| Crystal | Symmetry | System | Theory | Surface electron affinity χ [eV] |
|---|---|---|---|---|
| Ag1 Cu1 Hg1 Se4 Si1(103) surface | I-4, #82 | terminated by Se over Si, from the bulk band edges | r²SCAN | 5.15 |
| Ba3 Ca1 O4(010) surface | Amm2, #38 | terminated by half a plane of Ba over O, from the bulk band edges | r²SCAN | -0.02 |